Formula; Symmetry; Method; Unit cell volume (Z = 1) [Å³]; Volume per atom [Å³]
NbMoS4; P-6m2; GFN1-xTB (tight binding); 102.2; 17.04